First-principles data

TiTaWAl [P4mm, #99] by r2SCAN → unit cell volume 65.68 Å³, number of formula units Z 1, volume per atom 16.42 Å³